Simulation summary

crystal; space group; method; result
Mg3CdTe4; P-43m; optB88-vdW; lowest optical phonon at the zone centre (negative if imaginary) 46.41 cm⁻¹
In4Ga2P3As3; No. 156; DFT-PBEsol; "lowest optical phonon at the zone centre (negative if imaginary) 30.83 cm⁻¹; mean lattice thermal conductivity at 300 K 14.89 W/(m K); lattice thermal conductivity across the c axis at 300 K 16.73 W/(m K); mean lattice thermal conductivity at 300 K with a single isotope of each element 14.98 W/(m K)"
cesium aluminum oxide Cs5AlO4; No. 15; hybrid DFT (HSE06); calculated least direct gap 3.03 eV
LiTf; No. 14; r2SCAN+rVV10; "elastic constant (C11) 22.7 GPa; elastic constant (C12) 12.0 GPa; elastic constant (C13) 11.0 GPa; elastic constant (C22) 30.9 GPa; elastic constant (C23) 15.6 GPa; elastic constant (C33) 30.5 GPa"